Calculated properties

Within DFT-PBEsol, orthorhombic AgYBaS3 (space group Cmcm) is found to have a long-wavelength refractive index (mean over directions) of 2.601.

tetragonal AlNaSiO4 (space group I-4) was studied in DFT-PBEsol, where its long-wavelength refractive index (mean over directions) equals 1.554 and its birefringence (extraordinary less ordinary index) equals 0.010. Experimentally, AlNaSiO4 (nepheline, P63) has a refractive index of 1.542 (at 589 nm) and a size of the birefringence of 0.004.